Computed values

Sr3Zr2O7 [I4/mmm], (100) surface, ending in Sr3Zr2O7 over Sr3Zr2O7, from the bulk band edges by r²SCAN -> surface IP 4.59 eV
O1 S1 Zn2 [#122], (110)-oriented surface, thickness t = 5.2 Å by HSE12 -> surface IP 6.96 eV
B1 CaO, (110)-oriented surface, outermost layer CaO, subsurface CaO, from the bulk band edges by r²SCAN -> surface IP 4.39 eV
Au1 In1 La1 [#62], (010)-oriented surface, thickness t = 9.6 Å by AM05 -> surface IP 3.17 eV
Ba1 Mg1 Na2 O8 P2 [#147], (011̄2)-oriented surface by r²SCAN -> surface IP 6.20 eV
Cs2 F4 O8 W3 [#5], (001)-oriented surface by r²SCAN+rVV10 -> surface IP 6.77 eV
celestine (SrSO₄) [#62], (210)-oriented surface, outermost layer O, subsurface O and SrSO₂, from the bulk band edges by r²SCAN -> surface IP 8.12 eV
As1 Cl1 Te1 [#186], 2D sheet, 1-layer slab by r²SCAN+rVV10 (remark: doubtful) -> surface IP 7.26 eV
ordered Mg₀.₂₅Hg₀.₇₅S [#215], (100)-oriented surface, outermost layer a half layer of Hg, subsurface 2 S, from the bulk band edges by HSE06 -> surface IP 6.24 eV
As2 K3 S8 Sm1 [#15], (111̄)-oriented surface, outermost layer K, subsurface a half layer of K and 3 S, from the bulk band edges by HSE06 (remark: 4f levels left out) -> surface IP 4.88 eV
Pb3(BO3)2 [R-3], (0001) surface by r²SCAN+rVV10 -> surface IP 4.46 eV
K1 Na1 Nb1 O5 Pr1 [#129], (100)-oriented surface, outermost layer 2 O, subsurface KNaPrNbO, from the bulk band edges by r²SCAN (remark: 4f levels left out) -> surface IP 4.35 eV
K2 Nd1 P2 S7 [#14], (103̄)-oriented surface, outermost layer KS (out of K₄S₈), subsurface a half layer of S, PS, Nd, P, a half layer of S, K₃S₇ (out of K₄S₈) and 2 S, from the bulk band edges by r²SCAN+rVV10 (remark: 4f levels left out) -> surface IP 5.50 eV
Br2 Ga1, thin film exposing the (001) face, approx. thickness 10 Å, Cl instead of the outermost Br by rev-vdW-DF2 -> IP 7.05 eV
Ba3 C3 Ir1 N3 [#176], (0001)-oriented surface, thickness t = 11.4 Å by LDA -> surface IP 1.55 eV
Ba2InTaO6 [Fm-3m], (100) surface, ending in InTaO4 over O, from the bulk band edges by HSE06 -> surface IP 6.87 eV
Cs2 F6 Ir1 K1 [#225], (110)-oriented surface, thickness t = 9.6 Å by HSE06 -> surface IP 5.05 eV
Hg1 Mg2 Te3 [#9], (010)-oriented surface by r²SCAN -> surface IP 5.85 eV
Mg1 O4 S1 [#63], (110)-oriented surface, outermost layer a half layer of Mg, subsurface O, from the bulk band edges by r²SCAN -> surface IP 7.55 eV
C1 Ga1 N5 Sr4 [#14], (001)-oriented surface, outermost layer 2 Sr, subsurface N, from the bulk band edges by r²SCAN -> surface IP 1.96 eV
ordered Mg₀.₅Cd₀.₅Te [#38], (001)-oriented surface, outermost layer a half layer of Mg, subsurface Te, from the bulk band edges by r²SCAN+rVV10 -> surface IP 6.17 eV
ordered Mg₀.₈Hg₀.₂S [#160], (112̄0)-oriented surface by r²SCAN -> surface IP 6.01 eV
Bi2 S1 Se2 [#62], (001)-oriented surface, thickness t = 11.2 Å by GGA-PBEsol -> surface IP 5.40 eV
Ag1 Ba1 F1 S1 [#129], (101)-oriented surface, outermost layer Ba, subsurface AgF, from the bulk band edges by r²SCAN -> surface IP 3.08 eV